Q: What does DFT (r2SCAN) give for Cr$_4$AuS$_8$ in F$\bar{4}$3m?
A: The E$_{form}$ is -0.74 eV per atom.

Task: estimate the DFT (r2SCAN) result for Y$_6$C$_2$PS$_3$ in C2/m.
Answer: E$_{form}$ -1.79 eV per atom

Task: estimate the r²SCAN+rVV10 result for Rb$_2$Cs$_2$TeSe in P4mm.
Answer: E$_{form}$ -1.24 eV per atom

Q: What does DFT (r2SCAN) give for Ni2In-type Co$_2$Ge?
A: The E$_{form}$ is 0.08 eV per atom.